DFT results

Crystal & Space group & Case & experiment & Functional & Lattice specific heat at 298 K in the harmonic approximation (r2SCAN) [J/(mol K)] \\
\hline
rhombohedral Ag$_2$ZrTeO$_6$ & R-3 & element: Zr & - & r2SCAN, harmonic, at constant volume & 200 \\
orthorhombic Cu$_2$ZnSnSe$_2$S$_2$ & Fmm2 & - & - & r2SCAN, harmonic, at constant volume & 186.4 \\
orthorhombic Ti$_3$O$_4$ & Pnma & - & - & r2SCAN, harmonic, at constant volume & 125.3 \\
orthorhombic YGaN$_2$ & Pna2$_1$ & - & - & r2SCAN, harmonic, at constant volume & 76.8 \\
tetragonal Nd$_5$AlTe$_4$ & I4/m & - & - & r2SCAN+rVV10, harmonic, at constant volume & 242 \\
monoclinic Be$_2$B$_2$O$_5$ & Cm & - & - & r2SCAN, harmonic, at constant volume & 104.4 \\
tetragonal Y$_2$Ge$_2$O$_7$ & - & - & - & r2SCAN, harmonic, at constant volume & 205 \\
Bi3AsTe6 & R3m & - & - & r2SCAN+rVV10, harmonic, at constant volume & 245 \\
hexagonal V$_2$AlB$_6$ & P6/mmm & - & - & r2SCAN, harmonic, at constant volume & 133.2 \\
monoclinic BiSb$_3$Se$_6$ & P2$_1$/m & - & - & r2SCAN+rVV10, harmonic, at constant volume & 242 \\
LuAlO$_3$ perovskite & - & - & - & r2SCAN, harmonic, at constant volume & 90.0 \\
tetragonal ordered TaW$_{0.5}$Mo$_{1.5}$ & P4mm & - & - & r2SCAN, harmonic, at constant volume & 69.9 \\
zinc-blende InAs & F-43m & - & heat capacity 47.78 J/(mol K) (cubic) & r2SCAN+rVV10, harmonic, at constant volume & 47.4 \\
La2SbI2 & P-3m1 & - & - & r2SCAN+rVV10, harmonic, at constant volume & 122.5 \\
HoVO4 & I41/amd & - & - & r2SCAN, harmonic, at constant volume & 111.0 \\
monoclinic Sr$_2$Bi$_2$O$_2$S$_3$ & C2/m & - & - & r2SCAN+rVV10, harmonic, at constant volume & 203.4 \\